Calculated properties

Calculations on Cr(N<sub>2</sub>H<sub>5</sub>)<sub>2</sub>(SO<sub>4</sub>)<sub>2</sub> [P-1] with r2SCAN+rVV10 yield a vibrational entropy (50 K) of 22 J/(mol K), a vibrational entropy (100 K) of 80 J/(mol K), a vibrational entropy (200 K) of 192 J/(mol K), a vibrational entropy (298 K) of 290 J/(mol K), a vibrational entropy (600 K) of 530 J/(mol K) and a vibrational entropy (1000 K) of 762 J/(mol K).

With r2SCAN, we obtain for AlVO<sub>4</sub> [P-1] a vibrational entropy (50 K) of 3.0 J/(mol K), a vibrational entropy (100 K) of 16.8 J/(mol K), a vibrational entropy (200 K) of 54.0 J/(mol K), a vibrational entropy (298 K) of 89.4 J/(mol K), a vibrational entropy (600 K) of 172.8 J/(mol K) and a vibrational entropy (1000 K) of 243.0 J/(mol K).

Calculations on Nd<sub>2</sub>RhSi<sub>3</sub> [P6/mmm] with r2SCAN yield a vibrational entropy (50 K) of 18.0 J/(mol K), a vibrational entropy (100 K) of 60.6 J/(mol K), a vibrational entropy (200 K) of 133.2 J/(mol K), a vibrational entropy (298 K) of 184.8 J/(mol K), a vibrational entropy (600 K) of 283.8 J/(mol K) and a vibrational entropy (1000 K) of 359.4 J/(mol K).

Calculations on Cu<sub>6</sub>TaNbS<sub>8</sub> [P-4m2] with r2SCAN yield a vibrational entropy (50 K) of 56 J/(mol K), a vibrational entropy (100 K) of 163 J/(mol K), a vibrational entropy (200 K) of 354 J/(mol K), a vibrational entropy (298 K) of 490 J/(mol K), a vibrational entropy (600 K) of 754 J/(mol K) and a vibrational entropy (1000 K) of 955 J/(mol K).

Calculations on Cr<sub>2</sub>VO<sub>5</sub> [I4<sub>1</sub>/amd] with r2SCAN+U yield a vibrational entropy (50 K) of 4.8 J/(mol K), a vibrational entropy (100 K) of 24.0 J/(mol K), a vibrational entropy (200 K) of 77.6 J/(mol K), a vibrational entropy (298 K) of 128.0 J/(mol K), a vibrational entropy (600 K) of 244.0 J/(mol K) and a vibrational entropy (1000 K) of 340.0 J/(mol K).

With r2SCAN, we obtain for La<sub>3</sub>Ni<sub>4</sub>Ge<sub>4</sub> [Immm] a vibrational entropy (50 K) of 53 J/(mol K), a vibrational entropy (100 K) of 158 J/(mol K), a vibrational entropy (200 K) of 317 J/(mol K), a vibrational entropy (298 K) of 419 J/(mol K), a vibrational entropy (600 K) of 607 J/(mol K) and a vibrational entropy (1000 K) of 746 J/(mol K).

With r2SCAN, we obtain for Heusler YPd<sub>2</sub>Pb a vibrational entropy (50 K) of 44.8 J/(mol K), a vibrational entropy (100 K) of 96.0 J/(mol K), a vibrational entropy (200 K) of 159.6 J/(mol K), a vibrational entropy (298 K) of 198.4 J/(mol K), a vibrational entropy (600 K) of 267.2 J/(mol K) and a vibrational entropy (1000 K) of 318.0 J/(mol K).

Calculations on RhSbS3 [Pnma] with r2SCAN yield a vibrational entropy (50 K) of 14.0 J/(mol K), a vibrational entropy (100 K) of 42.0 J/(mol K), a vibrational entropy (200 K) of 97.5 J/(mol K), a vibrational entropy (298 K) of 140.0 J/(mol K), a vibrational entropy (600 K) of 222.0 J/(mol K) and a vibrational entropy (1000 K) of 284.5 J/(mol K).

Calculations on Na2PdO3 [C2/m] with r2SCAN yield a vibrational entropy (50 K) of 4.2 J/(mol K), a vibrational entropy (100 K) of 21.0 J/(mol K), a vibrational entropy (200 K) of 67.8 J/(mol K), a vibrational entropy (298 K) of 109.8 J/(mol K), a vibrational entropy (600 K) of 201.6 J/(mol K) and a vibrational entropy (1000 K) of 274.8 J/(mol K).

Calculations on Sr<sub>4</sub>P<sub>2</sub>Te [Fd-3m] with r2SCAN+rVV10 yield a vibrational entropy (50 K) of 46.9 J/(mol K), a vibrational entropy (100 K) of 116.2 J/(mol K), a vibrational entropy (200 K) of 217.0 J/(mol K), a vibrational entropy (298 K) of 282.1 J/(mol K), a vibrational entropy (600 K) of 401.8 J/(mol K) and a vibrational entropy (1000 K) of 490.0 J/(mol K).

With r2SCAN+U, we obtain for Ba<sub>2</sub>YWO<sub>6</sub> [C2/m] a vibrational entropy (50 K) of 26 J/(mol K), a vibrational entropy (100 K) of 83 J/(mol K), a vibrational entropy (200 K) of 186 J/(mol K), a vibrational entropy (298 K) of 263 J/(mol K), a vibrational entropy (600 K) of 420 J/(mol K) and a vibrational entropy (1000 K) of 544 J/(mol K).

Calculations on B33 HfNi [Cmcm] with r2SCAN yield a vibrational entropy (50 K) of 8.0 J/(mol K), a vibrational entropy (100 K) of 26.0 J/(mol K), a vibrational entropy (200 K) of 54.2 J/(mol K), a vibrational entropy (298 K) of 72.8 J/(mol K), a vibrational entropy (600 K) of 106.8 J/(mol K) and a vibrational entropy (1000 K) of 132.2 J/(mol K).

With r2SCAN+rVV10, we obtain for BaSr<sub>2</sub>CaSe<sub>4</sub> [P2/m] a vibrational entropy (50 K) of 42.4 J/(mol K), a vibrational entropy (100 K) of 128.0 J/(mol K), a vibrational entropy (200 K) of 248.0 J/(mol K), a vibrational entropy (298 K) of 324.0 J/(mol K), a vibrational entropy (600 K) of 461.6 J/(mol K) and a vibrational entropy (1000 K) of 563.2 J/(mol K).

Calculations on full-Heusler Fe<sub>2</sub>VSi with r2SCAN yield a vibrational entropy (50 K) of 2.0 J/(mol K), a vibrational entropy (100 K) of 16.0 J/(mol K), a vibrational entropy (200 K) of 55.2 J/(mol K), a vibrational entropy (298 K) of 87.6 J/(mol K), a vibrational entropy (600 K) of 152.4 J/(mol K) and a vibrational entropy (1000 K) of 202.4 J/(mol K).

Calculations on NaOsO3 [Pnma] with r2SCAN yield a vibrational entropy (50 K) of 4.0 J/(mol K), a vibrational entropy (100 K) of 21.5 J/(mol K), a vibrational entropy (200 K) of 63.5 J/(mol K), a vibrational entropy (298 K) of 99.0 J/(mol K), a vibrational entropy (600 K) of 175.0 J/(mol K) and a vibrational entropy (1000 K) of 235.5 J/(mol K).

With r2SCAN, we obtain for BiRuO<sub>4</sub> [C2/c] a vibrational entropy (50 K) of 12.6 J/(mol K), a vibrational entropy (100 K) of 36.6 J/(mol K), a vibrational entropy (200 K) of 86.4 J/(mol K), a vibrational entropy (298 K) of 129.0 J/(mol K), a vibrational entropy (600 K) of 220.2 J/(mol K) and a vibrational entropy (1000 K) of 292.8 J/(mol K).